DFT results

Hf2CoGe2 in C2/m, monoclinic
functional: r²SCAN
remark: metallic, and in good metals electrons carry most of the heat
longitudinal sound speed: 4.74 km/s
transverse sound speed: 2.54 km/s
mean sound speed: 2.84 km/s
Debye temperature: 333 K
minimum lattice thermal conductivity: 0.85 W/(m K)